PET-OMat-S (machine-learned potential) run on monoclinic Ca₃Cu₄Si₂ [C2/m], (010) facet, 8.0 Å film finished: γ_surf = 1.0 J/m²
r2SCAN+rVV10 run on monoclinic Ba₂ZnAs₂ [P2₁/c] finished: energy above the convex hull = 106 meV per atom, E_coh = 3.52 eV atom⁻¹, theoretical density = 5.10 g cm⁻³
DFT (r2SCAN) run on hexagonal Hf₃Pt₂CuZn₃ [P6̄2m] finished: mean atomic volume = 17 Å³/atom
DFT (r2SCAN) run on tetragonal Bi₂CuO₄ [P4/ncc], at 300 K finished: size of cubic forces relative to harmonic forces in per cent for classical thermal motion = 17, four-phonon share of heat-carrying phonon scattering in per cent = 7, percentage of lattice thermal conductivity from wave-like tunnelling = 7
r2SCAN+rVV10 run on Ta₂O₅(100)/cubic LaAlO₃(110) junction finished: work of separation W_sep = 1.27 J/m², shortest nearest-neighbour distance across the interface = 1.92 angstrom, dipole potential step across the interface = 1.22 eV
r2SCAN+rVV10 shifted to the HSE06 gap run on rhombohedral GaSnCl₃ [R3̄] finished: long-wavelength refractive index = 2.13, optical dielectric constant = 4.56, n(589 nm) = 2.23, static electronic birefringence = 0.046, birefringence at a wavelength of 589 nm = 0.068, Abbe number = 16
r2SCAN+rVV10 run on rhombohedral SnGe₃Te₄ [R3m], (101̄4) facet finished: γ_surf = 0.3 J/m²
DFT (r2SCAN) run on Zr3PdPt2InAl2 [Amm2] (remark: metallic, and in good metals electrons carry most of the heat) finished: B/G ratio = 2.25, longitudinal sound velocity = 5.09 km/s, S-wave velocity VS = 2.69 km/s, mean sound speed = 3.00 km/s, Debye temperature TD = 339 K, minimum lattice thermal conductivity = 0.84 W/(m K)